Formula  Space group  Method  States at the Fermi level [per eV per atom]
BaGe2  P-3m1  r²SCAN  0.097
VPdAu6  P4/mmm  r²SCAN  0.58
Eu3Mg5Ge5  Pnma  r²SCAN  0.17
FeCo2Pt8  C2/m  r²SCAN  0.78
ThHg2  P6_3/mmc  r²SCAN  0.26
Na5Ce3Se8  R-3m  r²SCAN+rVV10  0.92
Rb4RhAsCl12  P4/mmm  r²SCAN+rVV10  0.27
MnCuGa  P6_3/mmc  r²SCAN  0.28
Pd4CuAgAu2  P4/mmm  r²SCAN  0.49
Sr2Ni4GeP3  P4mm  r²SCAN  0.60
WCo3  I4/mmm  r²SCAN  0.53
DyNiIn2  Cmcm  r²SCAN  0.42
YHf2Co9  R-3m  r²SCAN  1.09
NiCu3  Fm-3m  r²SCAN  0.42
Zr4TiGa3  Pmm2  r²SCAN  0.82
La3PdPt2In3  P-62m  r²SCAN  0.82
Sc5Co4In  P4/mmm  r²SCAN  0.34
Sr2Rh4IrSn3  P-4m2  r²SCAN  0.61
Rb8Au5Cl  I-4  r²SCAN  0.70
silver antimony selenide  Cm  r²SCAN+rVV10  0.023
TiNb6Mo  Cmmm  r²SCAN  1.21
K3U3VSe8  R-3m  r²SCAN+rVV10  0.24
ThCu2Sn2  P4/nmm  r²SCAN  0.22
La2MgPd4As3  P-4m2  r²SCAN  0.46
Hf2ZrFeCu2Al3  Amm2  r²SCAN  0.69
Ba2Pt5Au5  Pmmm  r²SCAN  0.42
Ca3Mg4Sn4  Immm  r²SCAN  0.13
Ca2PdAl12  P4/nbm  r²SCAN  0.30
Fe3Pd2Pt  Cmmm  r²SCAN  0.60
Zr5Ir2  C2/c  r²SCAN  0.68
KCe2Se3  P6_3/mmc  r²SCAN+rVV10  0.39
Cr3CoN  Cmcm  r²SCAN  0.68